DFT results

lithium indium telluride (No. 156) by PET-MAD-S 1.6 (machine-learned potential) → unit cell volume 131.4 Å³, number of atoms in the cell 4, volume per atom 32.84 Å³
LaAu<sub>2</sub>CdGa<sub>2</sub> (No. 164) by MACE-MPA-0 (machine-learned potential) → unit-cell volume (6 atoms) 129.3 Å³
BaTa<sub>3</sub>Zn<sub>5</sub> (No. 187) by r2SCAN meta-GGA → volume of the unit cell (Z = 8) 1457 Å³
RbNaSiO<sub>3</sub> (No. 4) by r2SCAN meta-GGA → unit cell volume (Z = 4) 349.9 Å³, volume per atom 14.58 Å³
Pb2MoO4 (I4/mmm) by PET-MAD-S 1.6 (machine-learned potential) → volume of the unit cell (14 atoms) 201.2 Å³, volume per atom 14.37 Å³
KBaSb (P63/mmc) by r2SCAN meta-GGA → conventional cell volume (6 atoms) 236.3 Å³, volume per atom 39.38 Å³
Co2Hf3Ge4 (C2/m) by DFT (PBEsol) → unit cell volume 282.4 Å³, number of atoms in the cell 18
rucklidgeite (PbBi<sub>2</sub>Te<sub>4</sub>) by r2SCAN+rVV10 → unit cell volume (hexagonal axes) 727.0 Å³, number of atoms in the cell 21
Mg<sub>2</sub>AuInSe<sub>4</sub> (No. 8) by PET-MAD-S 1.6 (machine-learned potential) → unit cell volume (Z = 2) 430.0 Å³
SnSSe (P2/m) by PBE+D3(BJ) (remark: doubtful) → unit cell volume (6 atoms) 144.5 Å³
Ti<sub>2</sub>PdN (No. 166) by r2SCAN meta-GGA → unit-cell volume (hexagonal axes) 152.3 Å³, number of formula units Z 3
half-Heusler NbCoSb (No. 216) by r2SCAN meta-GGA → conventional cell volume (Z = 4) 210.4 Å³
LuSiGeNbO<sub>8</sub> (No. 119) by DFT (PBEsol) → unit cell volume 270.1 Å³, number of formula units Z 2
Pd3Te2Se2 (Cm) by r2SCAN meta-GGA → conventional cell volume 302.8 Å³, number of formula units Z 2, volume per atom 21.63 Å³
GdInTe2 (R-3m) by r2SCAN+rVV10 → cell volume (hexagonal axes) 404.5 Å³, number of atoms in the cell 12
TiSnS<sub>2</sub>Te<sub>2</sub> (No. 156) by HSE06+D3(BJ) → cell volume V (Z = 1) 143.1 Å³, volume per atom 23.85 Å³
MgHg3Se3Te (P3m1) by MACE-MPA-0 (machine-learned potential) → volume of the unit cell (8 atoms) 252.4 Å³
TiOs3 (R-3m) by r2SCAN meta-GGA → unit cell volume (hexagonal axes) 174.2 Å³, number of atoms in the cell 12
Zn<sub>4</sub>CI<sub>4</sub> (No. 139) by DFT (PBEsol) → unit-cell volume (Z = 2) 390.6 Å³
B1 scandium monosulfide by r2SCAN meta-GGA → volume of the unit cell (8 atoms) 141.3 Å³, volume per atom 17.66 Å³
Pb<sub>4</sub>GeSeTe<sub>4</sub> (No. 160) by DFT (PBEsol) → volume of the unit cell (hexagonal axes, 30 atoms) 924.9 Å³
RbAuH2S2 (Pm) by rev-vdW-DF2 → volume of the conventional unit cell (6 atoms) 126.9 Å³, volume per atom 21.15 Å³
LaPdCd (No. 189) by r2SCAN meta-GGA → conventional cell volume 215.2 Å³, number of formula units Z 3
BaMgPb (No. 129) by DFT (PBEsol) → cell volume 198.2 Å³, number of atoms in the cell 6